Computed values

Within r²SCAN+rVV10, the Ba3Zr2Se7(001) surface (I4/mmm) (outermost layer Se, subsurface Ba, from the bulk band edges) is found to have a valence band maximum below the vacuum level of 4.29 eV.

Within r²SCAN+U, the ilmenite-type MnSnO3(01-12) surface (outermost layer O, subsurface O and Mn, from the bulk band edges) is found to have a valence band maximum below the vacuum level of 5.48 eV.